DFT results

compound, symmetry, functional, remark, result
FeVO4-II, -, r2SCAN+U, -, unit cell volume 286.6 Å³; number of formula units Z 4
trigonal InGa3N4, P3m1, DFT-LDA, -, volume of the unit cell 195.1 Å³; number of atoms in the cell 16
orthorhombic Ir6CuGa5, Cmmm, r²SCAN, -, conventional cell volume (Z = 2) 327.1 Å³; volume per atom 13.63 Å³
orthorhombic ZrMo2O8, Pmn21, MACE-MPA-0 (machine-learned potential), -, unit cell volume 444.7 Å³; number of formula units Z 2
SrMgYTaO6, F-43m, r²SCAN, -, volume of the conventional unit cell 489.4 Å³; number of atoms in the cell 40; volume per atom 12.24 Å³
cubic NaLi3TiSe4, P-43m, r2SCAN+rVV10, -, cell volume 229.2 Å³; number of atoms in the cell 9
hexagonal Nb2CoAl3, P63/mmc, r²SCAN, -, cell volume V 177.4 Å³; number of atoms in the cell 12
Rb2Na2Pb4SbAs3, Cm, r²SCAN, -, unit cell volume 796.5 Å³; number of atoms in the cell 24
orthorhombic CsCuBrF2, Cmcm, r2SCAN+U, -, volume of the unit cell 435.6 Å³; number of atoms in the cell 20
orthorhombic KRbCrH5, Pmmm, GGA-PBEsol, not the ground state, conventional cell volume (Z = 1) 132.0 Å³
orthorhombic HfNb2Mo, Immm, r²SCAN, -, volume of the unit cell 145.9 Å³; number of formula units Z 2
AgSbO3, F-43m, r²SCAN, -, cell volume V 1086 Å³; number of atoms in the cell 80; volume per atom 13.58 Å³
monoclinic Cs2GeTeSe2, C2/m, r2SCAN+rVV10, -, unit cell volume (24 atoms) 938.4 Å³; volume per atom 39.10 Å³
orthorhombic Ba3Ho2P4S16, Pbcn, AM05, -, conventional cell volume (100 atoms) 2477 Å³
rhombohedral KBiSeTe, R3m, r2SCAN+D4, -, volume of the conventional unit cell (hexagonal axes) 399.6 Å³; number of formula units Z 3; volume per atom 33.30 Å³
triclinic Cs15Na5CoMo9O40, P1, r2SCAN+U, -, volume of the conventional unit cell 1425 Å³; number of atoms in the cell 70
tetragonal Na2LiTeF, P4/mmm, HSE, -, volume of the conventional unit cell 94.15 Å³; number of formula units Z 1
PbSiCS, R3m, revPBE+D3(BJ)+SOC, -, "unit-cell volume (hexagonal axes, 12 atoms) 253.9 Å³"
tetragonal PuCuPF, P4/nmm, r²SCAN, -, cell volume V (8 atoms) 124.2 Å³; volume per atom 15.52 Å³
tetragonal SnGeSi6, P-42m, GGA-PBEsol, -, cell volume 175.4 Å³; number of atoms in the cell 8
MoReS4, Pmmn, rev-vdW-DF2, -, volume of the unit cell 211.6 Å³; number of atoms in the cell 12
orthorhombic Ca5Ga2P4, Cmce, PET-OMat-S (machine-learned potential), -, cell volume V (Z = 4) 1210 Å³; volume per atom 27.50 Å³
Zr2Si, I4/mcm, HISS, -, cell volume 230.8 Å³; number of formula units Z 4
orthorhombic Cd4S3Te, Amm2, DFT-LDA, -, cell volume V 424.2 Å³; number of formula units Z 2
zinc-blende ScN, -, PET-MAD-S 1.6 (machine-learned potential), -, cell volume 115.3 Å³; number of formula units Z 4
AgLiO, Cmme, GGA-PBEsol, -, conventional cell volume (12 atoms) 172.4 Å³
tetragonal La2MgAl7, P-4m2, r²SCAN, -, cell volume 218.3 Å³; number of formula units Z 1
C15 NbCo2, Fd-3m, r2SCAN+SOC, -, conventional cell volume (Z = 8) 297.4 Å³; volume per atom 12.39 Å³
orthorhombic Ni6Pd5Ge6, Amm2, r²SCAN, -, unit cell volume (Z = 2) 470.9 Å³; volume per atom 13.85 Å³
BaCdTe2, Pnma, r2SCAN+rVV10, -, volume of the unit cell 577.9 Å³; number of atoms in the cell 16
Rb2BaCaBr6, P21/c, r2SCAN+rVV10, -, unit cell volume 752.6 Å³; number of formula units Z 2
rhombohedral Ir4Rh, R-3m, r²SCAN, -, unit-cell volume (hexagonal axes) 211.6 Å³; number of atoms in the cell 15